Calculated properties

PBEsol, quasi-harmonic to first order predicts that Heusler Ni2HfAl [Fm-3m] has a PBEsol coefficient of linear thermal expansion (CLTE) at room temperature, averaged over the three axes of 10.8 ppm/K, an average linear thermal expansion coefficient from 300 to 1000 K calculated with PBEsol of 11.4 ppm/K and a Grüneisen γ (PBEsol, 300 K) of 1.92.